First-principles data

With DFT-r2SCAN, we obtain for CaPdSc in P4/nmm a second-order elastic constant C$_{11}$ of 61.1 GPa, a second-order elastic constant C$_{12}$ of 43.6 GPa, a second-order elastic constant C$_{13}$ of 40.6 GPa, a second-order elastic constant C$_{33}$ of 68.3 GPa, a second-order elastic constant C$_{44}$ of 15.7 GPa and a second-order elastic constant C$_{66}$ of 18.0 GPa. With r2SCAN+U, we obtain for Mo$_{6}$O$_{24}$Zn$_{7}$ in P$\bar{1}$ a second-order elastic constant C$_{44}$ of 21.2 GPa, a second-order elastic constant C$_{55}$ of 24.4 GPa, a second-order elastic constant C$_{66}$ of 28.6 GPa, a second-order elastic constant C$_{14}$ of 0.9 GPa, a second-order elastic constant C$_{15}$ of -10.8 GPa and a second-order elastic constant C$_{16}$ of -0.5 GPa. With DFT-r2SCAN, we obtain for FeSi-type RuSi in P2$_{1}$3 a second-order elastic constant C$_{11}$ of 325 GPa, a second-order elastic constant C$_{12}$ of 172 GPa and a second-order elastic constant C$_{44}$ of 148 GPa. Calculations on O$_{22}$Sn$_{5}$W$_{8}$ in P6$_{3}$/m with r2SCAN+U yield a second-order elastic constant C$_{11}$ of 123 GPa, a second-order elastic constant C$_{12}$ of 46.1 GPa, a second-order elastic constant C$_{13}$ of 34.4 GPa, a second-order elastic constant C$_{33}$ of 196 GPa and a second-order elastic constant C$_{44}$ of 33.1 GPa.